Simulation summary

Q: What does r2SCAN+rVV10 give for C4H8Cl2CoO2 (C2/c, #15)?
A: The principal component of the electric field gradient at the cobalt site is 8.96 ×10²¹ V/m², the η of the EFG at Co is 0.82, the magnitude of e²qQ/h at the Co site is 90.9 MHz, the max. NQR freq. (Co) is 18.1 MHz, the principal component of the electric field gradient at the oxygen site is -19.1 ×10²¹ V/m² and the η of the EFG at O is 0.65.